Calculated properties

Calculations on the (001) surface of MnVSbO6 in Pbcn (ending in O over O and O, from the bulk band edges) with HSE06 yield a surface ionization energy of 6.82 eV.

Calculations on a CdF$_{2}$(110) (Fm$\bar{3}$m)/PbTiO$_{3}$(100) (P4mm) junction with r2SCAN+rVV10 yield a work of separation of 1.49 J/m², a shortest distance across of 2.05 Å and an interface dipole of -0.271 eV.

Calculations on gallium substitutional impurity on the silicon site at the interface between SiO$_{2}$ and 4H-SiC(0001) (0.58×10¹⁴ per cm²) with r2SCAN (remark: an idealized interface; this method failed its lab check) yield a segregation energy (from the interior of 4H-SiC) of -0.22 eV.

With r2SCAN with HSE06 band edges, we obtain for N replacing O (NO) in GeO$_{3}$Sr in P$\bar{1}$, No. 2 (site 2i at 0.31 0.63 0.67, in the growth that favours it most) a formation energy with Fermi level at valence band top (charge +2) of 0.41 eV, a formation energy with Fermi level at valence band top (charge +1) of 1.10 eV, a formation energy with Fermi level at valence band top (charge 0) of 2.70 eV and a formation energy with Fermi level at valence band top (charge -1) of 5.05 eV.

With HSE06, we obtain for Se$_{6}$TeTi$_{3}$ in P$\bar{3}$m1, No. 164 a sizes of the largest moments within atomic spheres (Te) of 0.13 μB.

Calculations on Ag$_{2}$Br$_{6}$CdSn in R3, No. 146 with PBEsol yield a lowest optical phonon at the zone centre (negative if imaginary) of 36.96 cm⁻¹, a mean electronic relative permittivity of 5.812 and a long-wavelength refractive index (mean over directions) of 2.411.

With r2SCAN, we obtain for Mg2NiCu in P4/mmm a net moment of 0.00 μB per atom.

With r2SCAN+rVV10 shifted to the HSE06 gap, we obtain for RbScSe$_{4}$Si in P2$_{1}$/m, No. 11 a theoretical onset above band gap of 0.30 eV, an onset of direct absorption at 10 per μm of 3.40 eV, a direct absorption at 589 nm of 0.00 per μm and an efficiency of an ideal solar cell 0.5 μm thick by direct absorption of 9.6 %.

With HSE06 with spin–orbit coupling, we obtain for conduction electrons in Bi$_{2}$Pd$_{3}$Se$_{2}$ in C2/m, No. 12 a Seebeck coefficient at 600 K (doping 1e+18 per cm³) of -8 μV/K, a Seebeck coefficient at 600 K (doping 1e+19 per cm³) of -8 μV/K, a Seebeck coefficient at 600 K (doping 1e+20 per cm³) of -7 μV/K and a Seebeck coefficient at 600 K (doping 1e+21 per cm³) of -1 μV/K.

With r2SCAN+rVV10, we obtain for BaCu$_{2}$SSe$_{3}$Si in P1, No. 1 an elastic constant (C24) of -6.0 GPa, an elastic constant (C25) of 0.1 GPa, an elastic constant (C26) of -4.4 GPa, an elastic constant (C34) of 0.2 GPa, an elastic constant (C35) of -1.8 GPa and an elastic constant (C36) of 1.6 GPa.

With r2SCAN, we obtain for Ca$_{2}$Pd$_{5}$Sb$_{2}$ in P4/mmm, No. 123 a mean Bader basin volume (Ca) of 13.8 Å³, a mean Bader basin volume (Pd) of 21.4 Å³ and a mean Bader basin volume (Sb) of 24.9 Å³.

Calculations on Al$_{3}$As$_{3}$Ga$_{3}$PSb$_{2}$ in Cm, No. 8 (-3% uniaxial strain along [100]) with LDA yield a theoretical smallest direct gap of 0.783 eV.